ZnAg₂SiSe₃S (P1, No. 1) was studied in DFT-r2SCAN, where its unit cell volume (Z = 1) equals 185.1 Å³.
Within DFT-PBEsol, BaAg (Cmcm) is found to have a unit cell volume (8 atoms) of 273.9 Å³.
antiperovskite Na₃OI was studied in DFT-PBE, where its unit cell volume (Z = 1) equals 106.4 Å³ and its volume per atom equals 21.28 Å³.
Ge (P4₃2₁2, No. 96) was studied in PET-MAD-S 1.6 (machine-learned potential), where its unit cell volume (12 atoms) equals 250.2 Å³.